When rhombohedral ZrCuAl2 (R-3m, rhombohedral) is calculated with r²SCAN, the elastic tensor component C11 is 245 GPa, the elastic tensor component C12 is 57.8 GPa, the elastic tensor component C13 is 76.8 GPa, the elastic tensor component C33 is 248 GPa, the elastic tensor component C44 is 96.4 GPa and the elastic tensor component C14 is -4.5 GPa.

When tetragonal Li2MgSnTe4 (I-4, tetragonal) is calculated with Meep, on r2SCAN+rVV10 with the gap of HSE06, the polarization extinction ratio (PER) of the wire grid at 248 nm is 49.5 dB and the wire-grid polarizer transmittance at 248 nm is 39 %.

We ran r2SCAN+U on orthorhombic PbBi2Fe2TiO9 (Cmm2, orthorhombic) and found that its m_h* along a is 0.59 mₑ, its m_h* along b is 0.68 mₑ and its hole effective mass along [001] is 2.5 mₑ.

When orthorhombic Fe5Co2Ni (Cmm2, orthorhombic) (uniaxially strained by -1% along [100]) is calculated with EAM (force field), the strain energy is 0.268 meV atom⁻¹ and the uniaxial tensile stress (negative in compression) is -0.737 GPa.